Calculated properties

With r2SCAN+rVV10, we obtain for CaLaAgTe3 in P2_1/m an isochoric specific heat at 298 K of 0.218 J/(g K).

With r2SCAN, we obtain for SrCa5S6 in C2/m an isochoric specific heat at 298 K of 0.577 J/(g K).

Calculations on Sr3ErRhO6 in R-3c with r2SCAN yield an isochoric specific heat at 298 K of 0.362 J/(g K).

With r2SCAN, we obtain for beta-lithium orthovanadate an isochoric specific heat at 298 K of 1.03 J/(g K).

With r2SCAN+rVV10, we obtain for MgSeO3·6H2O in R3 an isochoric specific heat at 298 K of 1.07 J/(g K).

Calculations on lanthanum diarsenide in P2_1/c with r2SCAN+rVV10 yield an isochoric specific heat at 298 K of 0.249 J/(g K).

With r2SCAN+rVV10, we obtain for Sr3TeS2 in P-3m1 an isochoric specific heat at 298 K of 0.316 J/(g K).

With r2SCAN+rVV10, we obtain for antifluorite potassium sulphide an isochoric specific heat at 298 K of 0.654 J/(g K).

Calculations on Ca3MgS4 in P4/mmm with r2SCAN yield an isochoric specific heat at 298 K of 0.672 J/(g K).

With r2SCAN, we obtain for filled skutterudite CeFe4P12 an isochoric specific heat at 298 K of 0.473 J/(g K).

With r2SCAN+U, we obtain for Mn3VO8 in Cmc21 an isochoric specific heat at 298 K of 0.609 J/(g K).

With r2SCAN, we obtain for antipovite (Cu5O2(PO4)2) an isochoric specific heat at 298 K of 0.553 J/(g K).

Calculations on Cd2Sn2SbP3 in C2 with r2SCAN+rVV10 yield an isochoric specific heat at 298 K of 0.272 J/(g K).

Calculations on rhombohedral molybdenum disulphide with r2SCAN+rVV10 yield an isochoric specific heat at 298 K of 0.390 J/(g K).

With r2SCAN, we obtain for CaBiCuS3 in P2_1/m an isochoric specific heat at 298 K of 0.346 J/(g K).

With r2SCAN+rVV10, we obtain for Ba3GeS5 in Pnma an isochoric specific heat at 298 K of 0.323 J/(g K).